DFT results

Q: What does DFT-r2SCAN give for Ta5W4Rh [P4/mmm]?
A: The states at the Fermi level per eV per atom of its element (Ta 5d) is 0.36, the states at the Fermi level per eV per atom of its element (W 5d) is 0.50 and the states at the Fermi level per eV per atom of its element (Rh 4d) is 0.46.

Q: What does r²SCAN+rVV10 give for LaS(100) (Fm-3m) on an AgLaOS(102) (P4/nmm) substrate?
A: The shortest distance across is 2.39 Å and the interface dipole is -0.733 eV.

Q: What does HSE06+SOC give for p-type conduction in V2Mg3O8 [No. 64]?
A: The Seebeck coefficient at 900 K (doping 1e+18 per cm³) is 804 μV/K, the Seebeck coefficient at 900 K (doping 1e+19 per cm³) is 605 μV/K, the Seebeck coefficient at 900 K (doping 1e+20 per cm³) is 408 μV/K and the Seebeck coefficient at 900 K (doping 1e+21 per cm³) is 215 μV/K.

Q: What does DFT (LDA) give for CaPtWO6 [P312]?
A: The bulk modulus is 118 GPa.

Q: What does DFT-HSE06 give for Ru6TiGe6 [No. 191]?
A: The density of states within about 0.4 eV of the Fermi level is 0.342 states/eV per atom, the spin polarisation near the Fermi level is -28.45 % and the largest spin moment on one atom is 0.681 μB.

Q: What does DFT-r2SCAN give for Al3Ca [No. 194]?
A: The permittivity at 633 nm (ε1) is -9.8 and the permittivity at 633 nm (ε2) is 24.

Task: estimate the AMSET without the carriers' screening of phonons (r²SCAN's bands fitted to HSE06's, without spin-orbit coupling) result for UBiBaKO7 [No. 74] (temperature: 900, bands: hse06, carriers: electrons, doping: 19).
Answer: mobility of electrons at 900 K by AMSET 0.0 cm²/(V s), mobility of electrons at 900 K by AMSET along the second-best axis 0.0 cm²/(V s), share of polar phonons in the pure crystal's scattering of electrons at 900 K 95 %, rate at which polar phonons scatter electrons in the pure crystal at 900 K 1331.6 per ps, mobility with 10¹⁹ electrons per cm³ at 900 K by AMSET 0.0 cm²/(V s) and conductivity with 10¹⁹ electrons per cm³ at 900 K by AMSET 1 S/cm

Q: What does DFT-r2SCAN give for Ir2MnV [No. 25]?
A: The magnetic moment is 0.00 μB/atom.

Task: estimate the DFT-r2SCAN result for Fe2Se3S [No. 6] (at 300 K).
Answer: lattice thermal conductivity 22 W/(m K), isotopically pure lattice thermal conductivity 25 W/(m K), lattice thermal conductivity in 100 nm grains 14 W/(m K), lattice thermal diffusivity 9.6 mm²/s, isochoric heat capacity 2.34 MJ/(m³ K) and heat capacity weighted anharmonic linewidth percent of frequency 0.26

Task: estimate the PBEsol+SOC result for orthorhombic SnAg3.
Answer: plasma energy 6.5 eV, root mean square Fermi speed 1.05 ×10⁶ m/s, states of both spins at Fermi level 0.26 per eV per atom, electron phonon coupling lambda 0.31, transport electron phonon coupling 0.32 and phonon energy below which half of the transport coupling lies 9.5 meV

Q: What does HSE12s give for the (110) surface plane of Cu4Ag [No. 129] (7.6 Å film)?
A: The calculated band gap is 0.00 eV.

Q: What does HSE06 with spin-orbit coupling where it matters, at 300 K give for ZnIn2Te4 [I-4]?
A: The density-of-states mass of the electrons in HSE06 is 0.15 mₑ.

Task: estimate the r²SCAN+U result for Ba2MoF7 [P1].
Answer: bulk over shear modulus 2.57, longitudinal sound speed 4.05 km/s, transverse sound speed 2.05 km/s, mean sound speed 2.30 km/s, Debye temperature 270 K and minimum lattice thermal conductivity 0.71 W/(m K)

Q: What does r²SCAN with HSE06 band edges give for the point defect Va_Ca in rock-salt CaS (in the growth that favours it most)?
A: The formation energy with Fermi level in mid gap is 1.22 eV.

Q: What does r²SCAN+rVV10 give for GdAt2Br [No. 12]?
A: The sizes of spin moments (with spin-orbit coupling, Gd) is 6.95 μB.

Q: What does r²SCAN+SOC give for p-type conduction in SnSO4 [No. 2]?
A: The Seebeck coefficient at 900 K (doping 1e+18 per cm³) is 662 μV/K, the Seebeck coefficient at 900 K (doping 1e+19 per cm³) is 464 μV/K, the Seebeck coefficient at 900 K (doping 1e+20 per cm³) is 270 μV/K and the Seebeck coefficient at 900 K (doping 1e+21 per cm³) is 103 μV/K.

Q: What does DFT-r2SCAN give for 6H-perovskite CaBa3Sb2O9?
A: The calculated least direct gap is 4.25 eV and the calculated band gap with spin-orbit coupling is 4.25 eV.

Q: What does HSE03 give for the (11-20) surface of Ag6TeO6 [R-3] (10.3 Å film)?
A: The calculated smallest direct gap is 1.307 eV.

Q: What does DFT-r2SCAN give for Ga2Ni2Ca [No. 139]?
A: The quadrupole coupling size (Ni) is 8.30 MHz, the highest NQR line (Ni) is 4.15 MHz, the field gradient Vzz (Ga) is 2.26 ×10²¹ V/m², the field gradient's asymmetry (Ga) is 0.00, the quadrupole coupling size (Ga) is 9.35 MHz and the highest NQR line (Ga) is 4.67 MHz.

Q: What does DFT-PBEsol give for AlGaIn2P4 [No. 6] (-3% uniaxial strain along [010])?
A: The energy relative to the unstrained cell is 6.944 meV/atom and the uniaxial stress, positive in tension is -3.291 GPa.

Q: What does DFT-r2SCAN give for the (100) surface plane of Ni4Cu3LaO12 [No. 204]?
A: The surface energy is 1.49 J/m2.

Task: estimate the r²SCAN+rVV10 result for C6H15NO2 [No. 2].
Answer: field gradient Vzz (N) 2.31 ×10²¹ V/m², field gradient's asymmetry (N) 0.16, quadrupole coupling size (N) 1.14 MHz and highest NQR line (N) 0.902 MHz

Task: estimate the DFT-r2SCAN result for AlCo2Mg2 [No. 71].
Answer: states at the Fermi level 0.41 per eV per atom

Q: What does DFT-r2SCAN give for Ti3ON [No. 12]?
A: The width of the hyperbolic range of photon energy is 0.00 eV, the chroma C* is 1, the lightness L* is 81, the redness a* is -1, the yellowness b* is 1 and the least plasma energy over polarisations is 2.18 eV.